* CoCrF6 [R-3], on the lattice of CoWF6: r2SCAN meta-GGA (remark: doubtful: the run may have ended in a false, metastable or unconverged electronic or spin state) lowest zone-centre optic mode frequency (negative when imaginary) -101.9 cm-1